First-principles data

palladium indium arsenide Pd3In2As [No. 36] by PBEsol => volume of the conventional unit cell 442.3 Å³, number of formula units Z 4
B6NAs5 [Pmm2] by PBEsol => volume of the conventional unit cell 146.8 Å³, number of atoms in the cell 12, volume per atom 12.23 Å³